DFT results

Rb2Sc2US6 (C2/m, No. 12) by r2SCAN+rVV10 → cohesive energy 5.11 eV atom⁻¹, crystallographic density Dx 3.84 g/cm³, formation energy per atom including spin-orbit coupling -1.972 eV atom⁻¹
InTiWN2 (P3m1, No. 156) by r2SCAN → crystallographic density Dx 9.82 g/cm³, cohesive energy 5.54 eV atom⁻¹, electronic DOS g(EF) 0.39 per eV per atom
HfZrAsP (P-6m2, No. 187) by WC → computed energy gap 0.00 eV
La3ScO6 (R-3), holes by HSE06 with spin–orbit coupling (remark: The holes are so heavy that they may hop rather than move in bands, which the calculation assumes) → peak relaxation-time-normalized power factor at room temperature 8.6 ×10¹⁰ W/(m K² s), peak relaxation-time-normalized power factor at 600 K 9.6 ×10¹⁰ W/(m K² s), peak relaxation-time-normalized power factor at 900 K 9.6 ×10¹⁰ W/(m K² s)
Sr3Mn2FeO9 (P-3m1, No. 164) by HSE06 → magnitude of the largest Fe magnetic moment within atomic spheres 3.92 μ_B, magnitude of the largest Mn magnetic moment within atomic spheres 2.64 μ_B, magnitude of the largest O magnetic moment within atomic spheres 0.20 μ_B
YFeB2 (Pnma, No. 62) by r2SCAN → net magnetic moment μ 0.00 μB/atom
TiMoGaC (P-6m2, No. 187) by r2SCAN → bare intraband plasma frequency ħω_p 3.48 eV, lowest bare plasma energy over all polarisations 2.08 eV, lowest plasmon energy 18.15 eV, absorptance averaged over the solar spectrum in the opaque limit 46 %, visible light transmittance of a 10 nm film 25 %, hyperbolic bandwidth 0.00 eV
Sc4RhAu2Zn (R-3m, No. 166) by r2SCAN → volume-normalised absorption cross-section of a small spherical particle in water over 400–700 nm 23 μm²/μm³, volume-normalised absorption cross-section of a small spherical particle in water over 700–1350 nm 8.2 μm²/μm³
Ac2NbVO6 (R-3, No. 148) by r2SCAN+U → effective mass of electrons in the (001) plane 1.6 m0, electron effective mass along the c axis 1.6 m0
(0001) ilmenite-type manganese metastannate surface, Mn termination above 3 O by r2SCAN+U → specific surface energy 0.75 J m⁻²
diamond-cubic carbon, vacancy-assisted diffusion of substitutional Sb on C sites, 1- charge state by HSE06 (remark: r2SCAN's barrier changed by -0.91 eV from the smaller supercell to the larger, so it may not be converged in the cell's size; r2SCAN's value in the smaller cell, where this and the later corrections are taken, differs from the larger cell's by 0.60 eV; this method missed its lab check) → activation energy for 3D migration 10.3 eV
PrPdBi (F-43m), (110) surface by r2SCAN → specific surface energy 1.05 J m⁻²
Sc2Zr2Co2In5 (P2/m, No. 10) by r2SCAN → C46 3.5 GPa
NaFeGe (Pmmn, No. 59) by r2SCAN → shear modulus 21 GPa, E 52 GPa
Ti4Co4Ge7 (I4/mmm, No. 139) by r2SCAN → C11 323 GPa, C12 113 GPa, C13 88.6 GPa, C33 327 GPa, C44 93.1 GPa, C66 106 GPa
Ba2Cu2SbAs (P-6m2) by r2SCAN+rVV10 → EFG tensor eigenvalue Vzz for Ba -5.03 ×10²¹ V/m², EFG asymmetry parameter η at the Ba site 0.00, magnitude of the Ba quadrupole coupling constant 28.7 MHz, max. NQR freq. (Ba) 14.4 MHz, EFG tensor eigenvalue Vzz for Sb -5.54 ×10²¹ V/m², EFG asymmetry parameter η at the Sb site 0.00
Fr3At2IBr3Cl3 (Cm) by PBEsol → arithmetic mean of the Voigt and Reuss shear moduli 5.54 GPa, Hill Young's modulus EH 14.25 GPa, highest Γ-point phonon frequency of the simulation cell 238.9 cm-1, ΔE_mix vs. R3m FrIBrCl and R3m FrAtBrCl 0.021 meV/atom, VRH Poisson's ratio 0.286, longitudinal sound speed in the polycrystalline material 1.809 km/s
TlIBr (I4/mmm) by r2SCAN shifted to the HSE06 gap with spin–orbit coupling → refractive index in the long-wavelength limit 2.42, clamped-ion dielectric permittivity ε(∞) 5.84, optical constant n at 589 nm 2.74, double refraction at long wavelengths 0.895, birefringence at a wavelength of 589 nm 1.402, direct absorption onset at α = 1 μm⁻¹ 2.42 eV
Mg2Cd2Zn2Se3S3 (P1, No. 1) by HISS → conduction-band effective mass 0.20 m0
Al2O3-SiO2 glass (molar ratio 44.9:55.1) by r2SCAN+rVV10 (remark: a learned potential made the glass) → dens. 2.728 g/cm³, E 106.552 GPa, average coordination number of the cations 4.266, mean bond length ⟨d⟩ 1.736 Å, energy of formation -3.078 eV atom⁻¹
V2CoRh (P4/mmm) by r2SCAN → magnitude of the Co quadrupole coupling constant 5.15 MHz, max. NQR freq. (Co) 1.10 MHz, EFG tensor eigenvalue Vzz for Rh 6.06 ×10²¹ V/m², EFG asymmetry parameter η at the Rh site 0.00
low quartz (silicon(IV) oxide), complex of C on the O site and Zr on the Si site by HSE06 (remark: C_O–Zr_Si(+3) has rearranged away from the named sites; C_O–Zr_Si(+3) may not be converged) → binding energy for (C(O)-Zr(Si)) (q = +3) formed from C(O) (q = +2) + Zr(Si) (q = 0) + h⁺ (positive if bound) 2.30 eV
LaAu2ZnGe (I-4m2) by r2SCAN → ε2 at 0.5 eV excluding the intraband (Drude) term 35, ε2 at 0.75 eV excluding the intraband (Drude) term 35, ε2 at 1 eV excluding the intraband (Drude) term 32, ε2 at 1.25 eV excluding the intraband (Drude) term 34, ε2 at 1.5 eV excluding the intraband (Drude) term 28, ε2 at 2 eV excluding the intraband (Drude) term 21
copper(II) tantalate (Imm2, No. 44) by r2SCAN+U → Cu-site μ_spin magnitude (incl. SOC) 0.70 μ_B